Calculations on ZnBaOTe (P3m1) with r2SCAN meta-GGA yield a lowest zone-centre optic mode frequency (negative when imaginary) of 68.62 cm⁻¹, an average κL at room temperature of 3.511 W m-1 K-1, a lattice contribution to the thermal conductivity normal to the c axis at room temperature of 4.082 W m-1 K-1, a lattice thermal conductivity κL along c at room temperature of 2.369 W m-1 K-1 and an average lattice thermal conductivity of the isotopically pure crystal at room temperature of 3.545 W m-1 K-1.
With r2SCAN with HSE06 band edges, we obtain for the point defect Mg_Al in Al3InN4 (Cm) (2a site (0.75, 0, 0.09), in equilibrium with the host's decomposition products) (remark: further charges may be stable) a formation energy for EF in the middle of the band gap of 0.19 eV.
Calculations on Al4ZrC4 (P-3m1) with r2SCAN meta-GGA yield a bulk modulus B0 of 185 GPa.
With r2SCAN shifted to the HSE06 gap, we obtain for CuCsH2F8 (C2/m) a RI at 589 nm (along b) of 1.83, a n at 589 nm along the indicatrix axis 9° from the crystallographic c axis of 1.84 and a refractive index at 589 nm nearly normal to the bc plane of 1.90.
Calculations on a (111) slab of B2 AuHo (outermost layer Au, subsurface Ho and, on the other side, outermost layer Ho, subsurface Au) with r2SCAN meta-GGA yield an avg. surface energy γs of 1.20 J m-2 and a directionally averaged mean tensile surface stress f of 1.6 N/m.
Calculations on P21/c Ba2TiO4(001) on a R-3m NaHoS2(10-14) substrate with r2SCAN+rVV10 yield a work of separation (WoS) of 1.00 J m-2, a minimum interfacial distance of 2.23 Å and an interfacial dipole of -2.06 eV.
Calculations on ScGdCCl2 (P3m1) with r2SCAN+rVV10 yield an effective density of states in the valence band at room temperature of 1.2e+20 per cm³, an energy separation to the next valence band of the same spin of 0.00 eV and an absolute energy difference between the majority- and minority-spin VBMs of 0.19 eV.
With HSE06 hybrid DFT, we obtain for the (013) surface of SrAu2P4 (Fddd) (ending in half a plane of SrAu2 over P, from the bulk band edges) an E_vac − E_VBM of 4.2 eV.
With r2SCAN meta-GGA, we obtain for TaRu2Ge (I4/mmm) a Vzz(Ru) of 3.40 ×10²¹ V/m², a Ru quadrupolar asymmetry parameter ηQ of 0.00, a Ru quadrupolar coupling constant CQ (absolute value) of 37.8 MHz, a frequency of the uppermost Ru NQR line of 11.3 MHz, a Vzz(Ta) of -6.02 ×10²¹ V/m² and a Ta quadrupolar asymmetry parameter ηQ of 0.00.
With r2SCAN meta-GGA, we obtain for CGe2Si5 (P3m1) a ΔHf of 0.3 eV atom⁻¹.
Calculations on Ni2Ca2O5 (P4/mmm) with r2SCAN meta-GGA yield a cell parameter a of 3.668 Å, a c-axis length of 7.377 Å, a mass per unit volume of 4.643 g/cm^3, a mean distance to the closest neighbouring atom of 1.999 Å, a shortest Ni nearest-neighbour distance of 1.854 Å and a largest Ni–ligand distance in the first coordination shell of 1.870 Å.
Calculations on CoFeNb2Te4 (P3m1) (double counting: fixed, kelvin: 600) with PBEsol+DMFT at 600 K with a fixed double counting yield a magnetic-ion contribution to the states at the poorer edge of the DMFT gap (0 if there is no gap or a wide band sets it) of 0.00 %.